First-principles data

Task: estimate the hybrid DFT (HSE06) result for arsenic substituting for selenium in rhombohedral ordered PbSe$_{0.5}$Te$_{0.5}$ [R3m] (1 of 7 replaced) (remark: doubtful: it includes the strain energy of another functional's geometry).
Answer: energy of substitution 1.87 eV

Q: What does DFT (PBEsol) give for lead substituting for vanadium in rutile VO$_2$ [P4$_2$/mnm] (1 of 8 replaced)?
A: The energy of substitution is 5.38 eV.

Q: What does DFT (r2SCAN) give for Bi substituting for Cd in Cu2CdGeS3Se [Cm] (1 in 4)?
A: The energy of substitution is 2.30 eV.

Task: estimate the rev-vdW-DF2 result for niobium substituting for zirconium (site 3 of 3) in trigonal Zr$_3$SSe$_3$Te$_2$ [P3m1] (1 of 12 replaced) (remark: doubtful: it includes the strain energy of another functional's geometry).
Answer: energy of substitution 2.29 eV

Task: estimate the hybrid DFT (HSE06) result for Ti substituting for Sc in Mg2ScTaO6 [R3] (1 in 4) (remark: doubtful: it includes the strain energy of another functional's geometry).
Answer: energy of substitution 1.81 eV

Q: What does PET-OMAD-S (machine-learned potential) give for zinc substituting for aluminum (site 1 of 3) in tetragonal CuAl$_5$ [P4/mmm] (1 of 20 replaced)?
A: The energy of substitution is 0.09 eV.

Task: estimate the MACE-MPA-0 (machine-learned potential) result for manganese substituting for iron in triclinic Fe$_2$Pd$_5$ [P-1] (1 of 8 replaced).
Answer: energy of substitution -0.37 eV

Q: What does r²SCAN+SOC give for tantalum substituting for vanadium in tetragonal Ti$_2$VMo$_5$ [I4/mmm] (1 of 4 replaced)?
A: The energy of substitution is -0.21 eV.

Q: What does DFT (r2SCAN) give for cadmium substituting for titanium in eta-carbide-type Ti$_3$Cu$_3$O (1 of 12 replaced)?
A: The energy of substitution is 1.48 eV.

Task: estimate the MACE-MPA-0 (machine-learned potential) result for bismuth substituting for mercury (next to 1 Se and 3 Te) in orthorhombic ordered Cd$_{0.25}$Hg$_{0.75}$Se$_{0.25}$Te$_{0.75}$ [Amm2] (1 of 12 replaced).
Answer: energy of substitution 0.70 eV

Q: What does r²SCAN+D3(BJ)-ATM give for sulfur substituting for nitrogen (site 5 of 7) in rhombohedral InGa$_2$Al$_4$N$_7$ [R3m] (1 of 21 replaced)?
A: The energy of substitution is 2.51 eV.

Q: What does DFT (r2SCAN) give for phosphorus substituting for oxygen (site 3 of 3) in monoclinic MgY$_2$HfO$_6$ [P2$_1$/c] (1 of 24 replaced) (remark: doubtful: two programs disagree under PBEsol)?
A: The energy of substitution is 8.11 eV.

Task: estimate the MACE-MPA-0 (machine-learned potential) result for tungsten substituting for manganese in cubic CrMnFeGa [F-43m] (1 of 8 replaced).
Answer: energy of substitution 1.09 eV

Q: What does r²SCAN+D3(BJ) give for phosphorus substituting for selenium (site 2 of 5) in trigonal ordered SnS$_{0.75}$Se$_{1.25}$ [P3m1] (1 of 15 replaced) (remark: doubtful)?
A: The energy of substitution is 2.08 eV.

Task: estimate the SevenNet-l3i5 (machine-learned potential) result for hafnium substituting for scandium (site 1 of 4) in tetragonal Sc$_9$ZrIn$_2$ [P4/mmm] (1 of 18 replaced).
Answer: energy of substitution 0.02 eV

Task: estimate the hybrid DFT (HSE06) result for selenium substituting for bromine in tetragonal KHBr$_2$ [I4/mcm] (1 of 16 replaced).
Answer: energy of substitution 2.19 eV

Q: What does DFT (r2SCAN) give for titanium substituting for vanadium in cubic VRuRhZn [F-43m] (1 of 8 replaced)?
A: The energy of substitution is -1.09 eV.

Q: What does hybrid DFT (HSE06) give for tin substituting for indium in trigonal TiVInC [P-3m1] (1 of 8 replaced)?
A: The energy of substitution is -0.05 eV.

Q: What does DFT (r2SCAN) give for Ca substituting for Sc in RbKSc2S4 [P-6m2] (1 in 8)?
A: The energy of substitution is 2.17 eV.

Q: What does MACE-MPA-0 (machine-learned potential) give for carbon substituting for nitrogen in trigonal Ti$_6$N [P-31m] (1 of 4 replaced)?
A: The energy of substitution is 2.26 eV.

Task: estimate the SevenNet-0 (machine-learned potential) result for chlorine substituting for oxygen (site 2 of 3) in monoclinic Ba$_2$Ir$_3$O$_8$ [C2/m] (1 of 16 replaced).
Answer: energy of substitution 0.67 eV

Q: What does r²SCAN+D3(BJ)-ATM give for gallium substituting for silicon in trigonal Sn$_3$Ge$_8$Si [P3m1] (1 of 4 replaced) (remark: doubtful)?
A: The energy of substitution is -0.31 eV.

Q: What does DFT (LDA) give for mercury substituting for silver in stannite-type Ag$_2$ZnSnS$_4$ (1 of 8 replaced) (remark: doubtful: it includes the strain energy of another functional's geometry)?
A: The energy of substitution is 0.46 eV.

Q: What does hybrid DFT (HSE06) give for a substitutional palladium impurity in cubic Mo [Im-3m] (1 of 32 replaced) (remark: doubtful: it includes the strain energy of another functional's geometry)?
A: The energy of substitution is 1.03 eV.